Calculated properties

Crystal; Symmetry; Method; Result
Pt2Co2GeSi3; Pm; MACE-MPA-0 (machine-learned potential); "unit cell volume 110.6 Å³; number of atoms in the cell 8"
SrMnSi; P4/nmm; N12; "unit cell volume 136.0 Å³; number of atoms in the cell 6"
Ta4CrSi3; I4/mcm; r²SCAN; cell volume V (32 atoms) 482.9 Å³
Zn3Al4; C2/m; r²SCAN; "volume of the unit cell 220.4 Å³; number of atoms in the cell 14"
Sc3Al5N8; Pm; GGA-PBEsol; cell volume V (16 atoms) 187.1 Å³
rock-salt InP; Fm-3m; GFN1-xTB (tight binding); cell volume V (8 atoms) 160.0 Å³
Rh5PtAl6; Cmmm; vdW-DF-C09; "unit-cell volume 325.2 Å³; number of formula units Z 2; volume per atom 13.55 Å³"
Ni2B; I4/mcm; HSE; "cell volume 102.0 Å³; number of formula units Z 4"
Tl2GeTe3; Pnma; r²SCAN; "unit cell volume 1627 Å³; number of formula units Z 8; volume per atom 33.89 Å³"
Ga3AlP4; Pmm2; GGA-PBE; "volume of the unit cell 166.8 Å³; number of formula units Z 1"
Be2SnSiP4; I-4; r²SCAN; "cell volume 291.8 Å³; number of atoms in the cell 16"
In3Ga2Bi; Pn-3m; r²SCAN; unit-cell volume (Z = 2) 324.7 Å³
GaAlSb2; P3m1; HSE; unit cell volume (12 atoms) 349.6 Å³
body-centered cubic Au; -; DFT-LDA; "unit cell volume 33.54 Å³; number of atoms in the cell 2"
TlGaTe2; Ama2; PET-MAD-S 1.6 (machine-learned potential); unit cell volume (16 atoms) 658.2 Å³
Nb4TaVC2N4; Cm; GGA-PBEsol; volume of the conventional unit cell (24 atoms) 251.8 Å³